First-principles data

Y₂PS in P4/mmm was studied in AM05, where its volume of the conventional unit cell equals 84.87 Å³ and its number of atoms in the cell equals 4.